With DFT (PBEsol), we obtain for KTaN2 (Fd-3m) an isotropic shear modulus μ (Hill approximation) of 25.19 GPa, a modulus of elasticity (Hill average) of 70.00 GPa, a stiffness matrix element C11 of 123.8 GPa, a stiffness matrix element C12 of 96.26 GPa and a stiffness matrix element C44 of 37.73 GPa.

With PET-MAD-S 1.6 (machine-learned potential), we obtain for HfZr$_2$N (Immm, no. 71) an isotropic shear modulus μ (Hill approximation) of 50.75 GPa, a modulus of elasticity (Hill average) of 131.9 GPa, a ν$_{VRH}$ of 0.299, a polycrystalline P-wave velocity of 4.546 km/s, a polycrystalline transverse sound velocity of 2.433 km/s and an elastic Debye temperature θ$_D$ of 307.8 K.